HISS+SOC gives WVB4 [#47] (+2% uniaxial deformation along [100], cell otherwise fixed) a theoretical band-gap energy of 0.00 eV. r²SCAN+rVV10 predicts that Fe2CuGeC2O4F12 [#12] (remark: the magnetic order is undecided) has a max. atomic moment of 3.98 Bohr magnetons, a saturation magnetization of 0.04 T and a FM stabilisation energy against the most favourable competing order of -74 meV per magnetic atom. r²SCAN+rVV10 predicts that a (130)-oriented surface of MgCaSrP2 [#36] has a surface energy σ of 0.93 J m-2. r²SCAN predicts that platinum substitution for titanium at the TiSi(001)/Si(111) interface (1.95 x 10^14 cm^-2) (remark: another sort of site lies lower; the contact is strongly strained; an idealized interface; this method failed its lab check) has a bulk-to-interface segregation energy ΔE_seg (TiSi bulk reference) of -0.48 eV. r²SCAN gives FeNb2Hf [#63] a nearest-neighbour Nb–Fe distance of 2.46 angstrom and a nearest-neighbour Hf–Fe distance of 2.64 angstrom. r²SCAN predicts that Mg4ZrN4 [P-1] has a V/N of 12.8 Å³ per atom. r²SCAN shifted to the HSE06 gap predicts that AuHfF6 [I4/mmm] has a theoretical absorption onset energy minus bandgap of 0.29 eV, a direct optical absorption onset E_onset at 10 μm⁻¹ of 2.67 eV, an α at 589 nm (direct transitions only) of 0.00 per μm and an ideal solar cell efficiency for a 0.5 μm thick absorber with direct absorption only of 7.8 %. r²SCAN predicts that the 193Ir Mössbauer effect in SnIrNi14 [#38] has a chemical isomer shift of Ir relative to iridium metal of 0.44 mm/s. r²SCAN predicts that AgCo2Y2 [#65] has a plasma frequency of 2.80 eV, an rms electron group velocity at EF of 4.05 ×10⁵ m/s, a ρ0 × λ of 26.3 ×10⁻¹⁶ Ω m², a minimum plasma frequency of 2.47 eV, a largest intraband plasma frequency of 3.17 eV and a ρλ along the most favorable axis of 19.6 ×10⁻¹⁶ Ω m². LDA gives Ca3SnS4 [Pmmm] (on the lattice of Ca3GeS4) (remark: doubtful: the gap is so narrow that the bands may be crossed or inverted) a theoretical band-gap energy of 0.12 eV. r²SCAN+U predicts that MnTiF6 [R-3] has a bulk-to-shear modulus ratio of 0.63, a longitudinal acoustic velocity of 3.61 km s⁻¹, a transverse acoustic velocity of 2.58 km s⁻¹, a vm of 2.79 km s⁻¹, a Debye temperature (ΘD) of 345 K and a minimum lattice thermal conductivity of 0.84 W m-1 K-1. r²SCAN gives RhVHf2 [#123] a V/N of 17.8 Å³ per atom.